Simulation summary

Crystal  Space group  Case  Functional  Remark  Result
YPt2GaGe  P4/nmm, No. 129  (100) surface plane, 6.2-Å-thick slab  HISS  -  vacuum work function 4.18 eV
Tl3U3ZrS8  R-3m, No. 166  -  r2SCAN+rVV10  -  Bader partial charge averaged over Tl sites 0.63 e; Bader partial charge averaged over U sites 1.92 e; Bader partial charge averaged over Zr sites 2.08 e; Bader partial charge averaged over S sites -1.22 e
Hg(IO3)2  P21  holes  r2SCAN+SOC  -  largest ratio of power factor to scattering time at room temperature 5.4 ×10¹⁰ W/(m K² s); largest ratio of power factor to scattering time at 600 K 11 ×10¹⁰ W/(m K² s); largest ratio of power factor to scattering time at 900 K 16 ×10¹⁰ W/(m K² s)
Ca3Pb(CO3)4  R32, No. 155  -  r2SCAN  -  energy above hull (E_hull) 12 meV atom⁻¹; cohesive energy (E_coh) 5.87 eV per atom; crystallographic density D_x 3.60 g/cm^3; SOC-corrected formation energy -2.169 eV per atom
alpha-alumina  -  nearest-neighbor N_O–Cu_i pair  PBE0  -  binding energy E_b (energy released on pairing) for N_O[+] + Cu_i[2+] -> (N_O-Cu_i)[3+] 0.11 eV; binding energy E_b (energy released on pairing) for N_O[0] + Cu_i[2+] -> (N_O-Cu_i)[2+] 0.75 eV; binding energy E_b (energy released on pairing) for N_O[0] + Cu_i[+] -> (N_O-Cu_i)[+] 1.93 eV; binding energy E_b (energy released on pairing) for N_O[-] + Cu_i[+] -> (N_O-Cu_i)[0] 1.06 eV
BaMoO3(110) (Pm-3m) on a Hf3AlN(001) (Cmcm) substrate  -  -  r2SCAN+rVV10  -  work of interfacial separation 2.91 J/m2; d_min (film–substrate) 2.08 Å; contact potential difference Φ(BaMoO3) − Φ(Hf3AlN) -0.29 eV
Mn7Ti(PO4)12  P1, No. 1  -  r2SCAN+U  -  2p-projected electron count per O site in the occupied bands 4.9; occupied O 2p band centre relative to E_F -2.95 eV
LiYPb2  P4/mmm, No. 123  -  r2SCAN  -  4d-projected electron count per Y site in the occupied bands 2.1; occupied Y 4d band centre relative to E_F -2.26 eV; 6s-projected electron count per Pb site in the occupied bands 1.6; occupied Pb 6s band centre relative to E_F -8.82 eV; 6p-projected electron count per Pb site in the occupied bands 2.8; occupied Pb 6p band centre relative to E_F -2.36 eV
AgInI4  I-4  -  r2SCAN+rVV10  -  4d-projected electron count per Ag site in the occupied bands 9.9; occupied Ag 4d band center relative to the valence band maximum -2.62 eV; 5s-projected electron count per In site in the occupied bands 1.1; occupied In 5s band center relative to the valence band maximum -6.00 eV; 5p-projected electron count per In site in the occupied bands 1.6; 5p-projected electron count per I site in the occupied bands 5.3
C9H6Br3F6N3O4S2  P-1, No. 2  -  r2SCAN+rVV10  -  2p-projected electron count per N site in the occupied bands 3.3; occupied N 2p band center relative to the valence band maximum -5.16 eV; 3p-projected electron count per S site in the occupied bands 1.5; occupied S 3p band center relative to the valence band maximum -7.30 eV; 4p-projected electron count per Br site in the occupied bands 4.9; occupied Br 4p band center relative to the valence band maximum -2.91 eV
BaCaMg2Si2  P-3m1, No. 164  for T = 300 K  r2SCAN  metallic, and in good metals electrons carry most of the heat; the lattice part leaves out scattering by electrons, so may be too high  intragranular κ_lat along the a axis (grain size 100 nm) 1.7 W/m-K; grain-interior phonon thermal conductivity parallel to b at 100 nm grain size 1.7 W/m-K; phonon thermal conductivity in the c direction inside one 100 nm grain 0.69 W/m-K
BaNiGe3  Cmcm, No. 63  -  r2SCAN  -  density of electronic states at ε_F 0.42 per eV per atom